formula & space group & measured & functional & remark & result \\
\hline
CsKCd2Cl6 & Cmcm & - & r2SCAN+rVV10 & - & distance to the convex hull 68 meV atom⁻¹; cohesive energy per atom 3.00 eV/atom; ρ$_{calc}$ 3.78 g/cm^3 \\
LiSr$_{4}$B$_{3}$N$_{6}$ & Im-3m, no. 229 & density = 3.797 g/cm³ (cubic, X-ray density) & r2SCAN & - & distance to the convex hull 0.0 meV atom⁻¹; cohesive energy per atom 5.28 eV/atom; ρ$_{calc}$ 3.81 g/cm^3 \\
Ba$_{2}$AgPaS$_{5}$ & Cmc2$_{1}$, no. 36 & - & r2SCAN+rVV10 & - & distance to the convex hull 8 meV atom⁻¹; cohesive energy per atom 5.19 eV/atom; ρ$_{calc}$ 5.41 g/cm^3; energy of formation including the spin-orbit interaction -1.875 eV/atom \\
Cs6GaSb3 & P21/m & - & r2SCAN+rVV10 & - & distance to the convex hull 0.0 meV atom⁻¹; cohesive energy per atom 2.24 eV/atom; ρ$_{calc}$ 4.73 g/cm^3; energy of formation including the spin-orbit interaction -0.633 eV/atom \\
Ga$_{2}$MoO$_{4}$(SeO$_{3}$)$_{2}$ & Pnma, no. 62 & - & r2SCAN & - & distance to the convex hull 0.0 meV atom⁻¹; cohesive energy per atom 4.55 eV/atom; ρ$_{calc}$ 4.60 g/cm^3 \\
NaPrW2O8 & C2/m & - & r2SCAN & 4f levels left out & distance to the convex hull 0.0 meV atom⁻¹; ρ$_{calc}$ 6.69 g/cm^3; energy of formation including the spin-orbit interaction -2.689 eV/atom \\
Bi$_{6}$TcO$_{12}$ & P-1, no. 2 & - & r2SCAN & - & distance to the convex hull 37 meV atom⁻¹; cohesive energy per atom 4.18 eV/atom; ρ$_{calc}$ 8.85 g/cm^3; energy of formation including the spin-orbit interaction -1.190 eV/atom \\
CuScSnS$_{3}$ & Pnma, no. 62 & - & r2SCAN & - & distance to the convex hull 52 meV atom⁻¹; cohesive energy per atom 4.45 eV/atom; ρ$_{calc}$ 4.55 g/cm^3; energy of formation including the spin-orbit interaction -1.101 eV/atom \\
Sr3MgCoO6 & C2/c & - & r2SCAN+U & - & distance to the convex hull 0.0 meV atom⁻¹; ρ$_{calc}$ 5.20 g/cm^3 \\
monoclinic RbK3Na2Cl6 & C2/m & - & r2SCAN+rVV10 & - & distance to the convex hull 36 meV atom⁻¹; cohesive energy per atom 3.35 eV/atom; ρ$_{calc}$ 2.26 g/cm^3 \\
HoCrO$_{4}$ & I4$_{1}$22, no. 98 & - & r2SCAN+U & 4f levels left out & distance to the convex hull 0.0 meV atom⁻¹; ρ$_{calc}$ 6.00 g/cm^3; net moment of the non-4f electrons 1 μB per formula unit \\
KCrP$_{2}$S$_{7}$ & C2, no. 5 & - & r2SCAN & - & distance to the convex hull 0.0 meV atom⁻¹; cohesive energy per atom 3.61 eV/atom; ρ$_{calc}$ 2.37 g/cm^3 \\
C$_{20}$H$_{24}$CdCl$_{2}$N$_{8}$ & P-1, no. 2 & - & r2SCAN+rVV10 & - & distance to the convex hull 166 meV atom⁻¹; cohesive energy per atom 4.73 eV/atom; ρ$_{calc}$ 1.67 g/cm^3 \\
NaTl$_{2}$SbCl$_{6}$ & P2$_{1}$/c, no. 14 & - & r2SCAN+rVV10 & - & distance to the convex hull 18 meV atom⁻¹; cohesive energy per atom 3.01 eV/atom; ρ$_{calc}$ 4.53 g/cm^3; energy of formation including the spin-orbit interaction -1.314 eV/atom \\
RbNa$_{2}$VCl$_{6}$ & R3, no. 146 & - & r2SCAN+U+rVV10 & - & distance to the convex hull 64 meV atom⁻¹; ρ$_{calc}$ 2.52 g/cm^3 \\
NpCr$_{2}$Si$_{2}$ & I4/mmm, no. 139 & - & r2SCAN & - & distance to the convex hull 0.0 meV atom⁻¹; cohesive energy per atom 4.54 eV/atom; ρ$_{calc}$ 7.77 g/cm^3; energy of formation including the spin-orbit interaction -0.412 eV/atom \\
MnSc$_{2}$PuO$_{8}$ & Cmmm, no. 65 & - & r2SCAN & - & distance to the convex hull 89 meV atom⁻¹; cohesive energy per atom 6.03 eV/atom; ρ$_{calc}$ 6.08 g/cm^3; energy of formation including the spin-orbit interaction -2.970 eV/atom \\
Ag$_{6}$Si$_{2}$O$_{7}$ & P2/c, no. 13 & density = 6.58 g/cm³ (monoclinic, single crystal) & r2SCAN & - & distance to the convex hull 19 meV atom⁻¹; cohesive energy per atom 4.38 eV/atom; ρ$_{calc}$ 6.72 g/cm^3 \\
LiSi$_{2}$BO$_{6}$ & Ibam, no. 72 & - & r2SCAN & - & distance to the convex hull 13 meV atom⁻¹; cohesive energy per atom 6.25 eV/atom; ρ$_{calc}$ 2.49 g/cm^3 \\
Al(SeH)Se & Pm, no. 6 & - & r2SCAN+rVV10 & - & distance to the convex hull 12 meV atom⁻¹; cohesive energy per atom 3.49 eV/atom; ρ$_{calc}$ 3.52 g/cm^3 \\
SrMnInBr$_{5}$ & C2/c, no. 15 & - & r2SCAN+U+rVV10 & - & distance to the convex hull 89 meV atom⁻¹; ρ$_{calc}$ 3.81 g/cm^3 \\
brannerite UTi$_{2}$O$_{6}$ & - & density = 6.35 g/cm³ (brannerite, single crystal) & r2SCAN+U & - & distance to the convex hull 0.0 meV atom⁻¹; ρ$_{calc}$ 6.30 g/cm^3 \\
SrSiS$_{3}$ & P2$_{1}$/c, no. 14 & - & r2SCAN+rVV10 & - & distance to the convex hull 91 meV atom⁻¹; cohesive energy per atom 4.63 eV/atom; ρ$_{calc}$ 2.62 g/cm^3 \\
C$_{3}$H$_{7}$KN$_{8}$O$_{4}$ & P-1, no. 2 & - & r2SCAN+rVV10 & - & distance to the convex hull 278 meV atom⁻¹; cohesive energy per atom 4.34 eV/atom; ρ$_{calc}$ 1.85 g/cm^3 \\
La$_{2}$ONCl & C2/m, no. 12 & - & r2SCAN & - & distance to the convex hull 32 meV atom⁻¹; cohesive energy per atom 6.04 eV/atom; ρ$_{calc}$ 5.18 g/cm^3 \\
FeC$_{4}$O$_{4}$·2H$_{2}$O & R-3, no. 148 & - & r2SCAN+U+rVV10 & - & distance to the convex hull 213 meV atom⁻¹; ρ$_{calc}$ 1.86 g/cm^3 \\
CoU$_{2}$O$_{6}$ & P321, no. 150 & - & r2SCAN+U & - & distance to the convex hull 0.0 meV atom⁻¹; ρ$_{calc}$ 8.65 g/cm^3 \\
Cs2P3Se6 & P21/c & - & r2SCAN+rVV10 & - & distance to the convex hull 0.0 meV atom⁻¹; cohesive energy per atom 3.21 eV/atom; ρ$_{calc}$ 3.95 g/cm^3 \\
FrGdMo2O8 & P2/c & - & r2SCAN+U & - & distance to the convex hull 0.0 meV atom⁻¹; ρ$_{calc}$ 5.75 g/cm^3; energy of formation including the spin-orbit interaction -2.517 eV/atom \\
C$_{14}$H$_{14}$N$_{2}$ & P-1, no. 2 & - & r2SCAN+rVV10 & - & distance to the convex hull 193 meV atom⁻¹; cohesive energy per atom 5.00 eV/atom; ρ$_{calc}$ 1.28 g/cm^3 \\
C$_{10}$H$_{18}$BaN$_{2}$O$_{18}$ & C2/m, no. 12 & - & r2SCAN+rVV10 & - & distance to the convex hull 79 meV atom⁻¹; cohesive energy per atom 4.76 eV/atom; ρ$_{calc}$ 2.24 g/cm^3 \\
PbSe & P6$_{3}$mc, no. 186 & PbSe (Fm-3m): cohesive energy = 523 kJ/mol (heats of formation), formation enthalpy = -102.9 kJ/mol, or -0.5332 eV/atom (298 K); PbSe (cubic, Fm-3m): density = 8.15 g/cm³ & r2SCAN+rVV10 & - & distance to the convex hull 56 meV atom⁻¹; cohesive energy per atom 3.52 eV/atom; ρ$_{calc}$ 8.03 g/cm^3; energy of formation including the spin-orbit interaction -0.514 eV/atom \\